At the r2SCAN level, CuGaMoO5 in Pca21 shows a unit cell volume of 409.6 Å³ and a number of atoms in the cell of 32.
At the PBE+D3 level, NH4P in P-1 shows a unit cell volume (12 atoms) of 125.9 Å³.
At the MACE-MPA-0 (machine-learned potential) level, Ti4Co7Al6 in Im-3m shows a volume of the unit cell (Z = 2) of 457.5 Å³.
At the MS0 level, LaPtAs in Cmcm shows a unit-cell volume of 266.6 Å³ and a number of atoms in the cell of 12.
At the r2SCAN level, Cu2PS4 in I-42m shows a cell volume of 272.7 Å³ and a number of formula units Z of 2.
According to r²SCAN+rVV10, AlGe5Bi2 in Pm has a unit-cell volume (80 atoms) of 2044 Å³ and a volume per atom of 25.55 Å³.
According to PBEsol, Fe4IrCoSi2 in P-4m2 has a cell volume of 89.96 Å³ and a number of formula units Z of 1.
At the PBEsol level, La3NOSe2 in C2/m shows a unit-cell volume of 644.3 Å³, a number of atoms in the cell of 28 and a volume per atom of 23.01 Å³.
At the PET-OMAD-S+D3(BJ) (machine-learned potential) level, BiSb3Se4Te2 in R3m shows a volume of the unit cell (hexagonal axes) of 805.1 Å³ and a number of atoms in the cell of 30.
At the MACE-MPA-0 (machine-learned potential) level, ZnSnN2 (zinc tin nitride) in R-3m shows a conventional cell volume (hexagonal axes, 12 atoms) of 140.0 Å³.
According to PBE0, Mg2GeSe4 in Pnma has a volume of the conventional unit cell of 672.6 Å³ and a number of formula units Z of 4.
According to PBE, HfReSi in P-62m has a cell volume (Z = 3) of 143.1 Å³.
According to r²SCAN+U, AgVF5 in C2/c has a volume of the unit cell of 410.5 Å³ and a number of formula units Z of 4.
According to r2SCAN, KNa2VO4 in I-42m has a unit cell volume (Z = 2) of 238.7 Å³.
At the LDA level, YRhZn4 in F-43m shows a unit cell volume (Z = 4) of 349.0 Å³.
According to r2SCAN, Ni2SnIn in P4/mmm has a unit-cell volume of 61.20 Å³ and a number of atoms in the cell of 4.